First-principles data

compound, space group, theory, result
Cs2CuCdBr6, I4/mmm, r2SCAN+U+rVV10, E_above_hull 23 meV per atom; ρ 4.86 g cm⁻³
K₄Na₂BiP, "P6̄m2, hexagonal", r2SCAN+rVV10, E_above_hull 22 meV per atom; cohesion energy 1.96 eV atom⁻¹; ρ 2.69 g cm⁻³; formation enthalpy with spin-orbit coupling -0.447 eV atom⁻¹